Computed values

HSEsol gives W10O29 (P2/m) a m_spin(W) of 0.00 μ_B.
r²SCAN gives Li2B4O7 (I41cd) a one-dimensional r.m.s. amplitude of vibration of lithium atoms at 0 K of 0.091 Å, a one-dimensional r.m.s. amplitude of vibration of boron atoms at 0 K of 0.052 Å and a one-dimensional r.m.s. amplitude of vibration of oxygen atoms at 0 K of 0.055 Å.
r²SCAN predicts that Sc3AgGa3 (C2/m) has a Sc 3d orbital occupancy per atom of 1.7, a DOS-weighted average of E − EF over occupied Sc 3d states of -1.48 eV, an Ag 4d orbital occupancy per atom of 9.7, a DOS-weighted average of E − EF over occupied Ag 4d states of -5.54 eV, a Ga 4s orbital occupancy per atom of 1.2 and a DOS-weighted average of E − EF over occupied Ga 4s states of -6.51 eV.
r²SCAN gives Cu3SiO4 (I-42m) (remark: has imaginary modes; may be too low, without LO-TO splitting) an ω_max of 869 cm^-1.